Crystal, Symmetry, System, Method, "b* color value (+ yellow, − blue)", C*, Solar absorptance of a flat surface [%], "T_vis (daylight, 10 nm thick film) [%]", Width of the energy window where the principal components of Re ε differ in sign [eV], Difference in reflectivity between polarization directions at a wavelength of 350 nm [points]
orthorhombic La-Hg compound La3Hg13, "Amm2, no. 38", "wavelength: 350, thickness: 10", PBEsol, 3, 4, 31, 27, 0.00, 17